First-principles data

NaRe₂O₂F₆ (#12) by DFT-r2SCAN -> interband part of Im ε(ω) at a photon energy of 3 eV 0.07, interband part of Im ε(ω) at a photon energy of 5 eV 0.91
NbNiIr₂ (#123) by DFT-r2SCAN -> interband part of Im ε(ω) at a photon energy of 3 eV 30, interband part of Im ε(ω) at a photon energy of 5 eV 10
La₃Cu₂Ga (#65) by DFT-r2SCAN -> interband part of Im ε(ω) at a photon energy of 0.5 eV 77, interband part of Im ε(ω) at a photon energy of 0.75 eV 47, interband part of Im ε(ω) at a photon energy of 1 eV 32, interband part of Im ε(ω) at a photon energy of 1.25 eV 27, interband part of Im ε(ω) at a photon energy of 1.5 eV 24, interband part of Im ε(ω) at a photon energy of 2 eV 19
SrEuZrTiO₆ (#216) by DFT-r2SCAN -> interband part of Im ε(ω) at a photon energy of 3 eV 0.76, interband part of Im ε(ω) at a photon energy of 5 eV 5.4
CaIn₅Al (#123) by DFT-r2SCAN -> interband part of Im ε(ω) at a photon energy of 3 eV 12, interband part of Im ε(ω) at a photon energy of 5 eV 2.8
SmIr₂Si₂ (#129) by DFT-r2SCAN -> interband part of Im ε(ω) at a photon energy of 3 eV 11, interband part of Im ε(ω) at a photon energy of 5 eV 9.1
Ba2Sr2PdAu2 (C2/m) by DFT-r2SCAN -> interband part of Im ε(ω) at a photon energy of 3 eV 5.0, interband part of Im ε(ω) at a photon energy of 5 eV 4.0
USiSe (#139) by DFT-r2SCAN -> interband part of Im ε(ω) at a photon energy of 0.5 eV 38, interband part of Im ε(ω) at a photon energy of 0.75 eV 16, interband part of Im ε(ω) at a photon energy of 1 eV 13, interband part of Im ε(ω) at a photon energy of 1.25 eV 12, interband part of Im ε(ω) at a photon energy of 1.5 eV 13, interband part of Im ε(ω) at a photon energy of 2 eV 12
ScMg₂ (#139) by DFT-r2SCAN -> interband part of Im ε(ω) at a photon energy of 3 eV 15, interband part of Im ε(ω) at a photon energy of 5 eV 2.7
PaCuPO (#129) by DFT-r2SCAN -> interband part of Im ε(ω) at a photon energy of 3 eV 8.6, interband part of Im ε(ω) at a photon energy of 5 eV 10
Pu2Os3Si (R-3m) by DFT-r2SCAN -> interband part of Im ε(ω) at a photon energy of 3 eV 20, interband part of Im ε(ω) at a photon energy of 5 eV 9.7
YRu₂SiC (#63) by DFT-r2SCAN -> interband part of Im ε(ω) at a photon energy of 0.5 eV 62, interband part of Im ε(ω) at a photon energy of 0.75 eV 35, interband part of Im ε(ω) at a photon energy of 1 eV 27, interband part of Im ε(ω) at a photon energy of 1.25 eV 22, interband part of Im ε(ω) at a photon energy of 1.5 eV 19, interband part of Im ε(ω) at a photon energy of 2 eV 18
PdPt₃Zn₇ (#63) by DFT-r2SCAN -> interband part of Im ε(ω) at a photon energy of 3 eV 9.1, interband part of Im ε(ω) at a photon energy of 5 eV 7.7
Hf₄Zr₄In₃ (#71) by DFT-r2SCAN -> interband part of Im ε(ω) at a photon energy of 3 eV 17, interband part of Im ε(ω) at a photon energy of 5 eV 8.1
La₆As₂P₃Se (#12) by r²SCAN+rVV10 -> interband part of Im ε(ω) at a photon energy of 0.5 eV 0.53, interband part of Im ε(ω) at a photon energy of 0.75 eV 0.21, interband part of Im ε(ω) at a photon energy of 1 eV 0.20, interband part of Im ε(ω) at a photon energy of 1.25 eV 1.2, interband part of Im ε(ω) at a photon energy of 1.5 eV 4.0, interband part of Im ε(ω) at a photon energy of 2 eV 6.9
KU₂Se₆ (#71) by r²SCAN+rVV10 -> interband part of Im ε(ω) at a photon energy of 3 eV 5.7, interband part of Im ε(ω) at a photon energy of 5 eV 3.3